Calculated properties

compound, symmetry, functional, remark, result
olivine-type NaSmGeO4, -, r²SCAN, -, unit cell volume (28 atoms) 406.0 Å³
YTeF, P4/nmm, PET-MAD-S 1.6 (machine-learned potential), -, unit cell volume (Z = 2) 124.6 Å³
rock-salt YN, Fm-3m, LDA, -, unit cell volume 112.0 Å³; number of atoms in the cell 8
Si3C, P-4m2, PBEsol, -, unit cell volume 58.31 Å³; number of atoms in the cell 4; volume per atom 14.58 Å³
Hf5Sb9, P4/n, r²SCAN, -, unit cell volume 676.2 Å³; number of formula units Z 2
Au2Br3Cl, Pm, LDA, doubtful: it relaxed to a cell whose proportions differ from the given one's by over 8%, unit cell volume 151.4 Å³; number of formula units Z 1; volume per atom 25.24 Å³
Ba2SrCaSe4, P2/m, PBEsol, -, unit cell volume 249.5 Å³; number of formula units Z 1; volume per atom 31.19 Å³
TlI, Fm-3m, PET-MAD-S 1.6 (machine-learned potential), -, unit cell volume (Z = 4) 349.0 Å³
ordered Ca0.5Sr0.5Sc2O4, P-31m, MACE-MPA-0 (machine-learned potential), -, unit cell volume 235.7 Å³; number of atoms in the cell 14
Cd4SnS5, I4/mmm, PBEsol, -, unit cell volume 407.8 Å³; number of formula units Z 2; volume per atom 20.39 Å³
Al2NP, R3m, PBEsol, -, "unit cell volume (hexagonal axes, 24 atoms) 359.3 Å³"
NaBaLuF6, P1, r²SCAN, -, unit cell volume (9 atoms) 160.7 Å³
BaAl(BO3)F2, P-62c, r²SCAN, -, unit cell volume (16 atoms) 193.8 Å³
tetragonal spinel Mn3O4, -, PBE, -, unit cell volume (Z = 4) 317.2 Å³
PbSi3Ge4, P3m1, PBEsol, -, unit cell volume (8 atoms) 188.2 Å³; volume per atom 23.53 Å³
Cd4SeTe3, Cm, r²SCAN, -, unit cell volume 538.1 Å³; number of formula units Z 2; volume per atom 33.63 Å³
WFe42Ge13As2, I4mm, r²SCAN, -, unit cell volume (116 atoms) 1441 Å³; volume per atom 12.42 Å³
SrAuSi3, Fmm2, HSE12+SOC, -, unit cell volume 383.8 Å³; number of formula units Z 4; volume per atom 19.19 Å³
Mn7Al2O6, C2/m, r²SCAN, -, unit cell volume (Z = 2) 367.1 Å³
La2ScGaO6, Fm-3m, PBEsol, -, unit cell volume 490.5 Å³; number of atoms in the cell 40
Y2SSe2, R-3m, rVV10, -, unit cell volume (hexagonal axes) 412.5 Å³; number of atoms in the cell 15
ZrAu3Al2, P63/mmc, r²SCAN, -, unit cell volume (Z = 2) 210.5 Å³
LaFePtSi2, I-4m2, RPBE, -, unit cell volume (10 atoms) 175.5 Å³
Zr3Co4Ge4, Immm, SevenNet-0 (machine-learned potential), -, unit cell volume 335.9 Å³; number of formula units Z 2; volume per atom 15.27 Å³
Rb2PbSe3, C2/m, r2SCAN+rVV10, -, unit cell volume 884.6 Å³; number of formula units Z 4
monoclinic KO3Cl, -, r²SCAN, -, unit cell volume 170.3 Å³; number of formula units Z 2
Al2PSb, P3m1, PBE, -, unit cell volume 100.7 Å³; number of formula units Z 1
Ge4MgSSe4, R3m, r²SCAN, -, "unit cell volume (hexagonal axes, 30 atoms) 681.3 Å³"
Li7PaO6, R3, r2SCAN+rVV10, -, unit cell volume (hexagonal axes) 430.1 Å³; number of atoms in the cell 42
Zr2Si, I4/mcm, PET-MAD-S 1.6 (machine-learned potential), -, unit cell volume (Z = 4) 235.0 Å³
V5Fe, P4/mmm, HSE12s, -, unit cell volume (6 atoms) 74.17 Å³
HfGeS, P4/nmm, r2SCAN+rVV10, -, unit cell volume (6 atoms) 103.3 Å³; volume per atom 17.21 Å³